1. Ni15RhZn4 (P4/mmm): r2SCAN meta-GGA energy above hull 37 meV/atom, cohesive energy 4.14 eV/atom, states at Fermi level 0.69 per eV per atom, unenhanced Sommerfeld coefficient 32.6 mJ/(mol K²), density 9.31 g/cm³
2. RbBr2Cl4 (I-42d): r2SCAN+rVV10 energy above hull 48 meV/atom, cohesive energy 2.04 eV/atom, states at Fermi level 0.25 per eV per atom, unenhanced Sommerfeld coefficient 4.13 mJ/(mol K²), density 3.05 g/cm³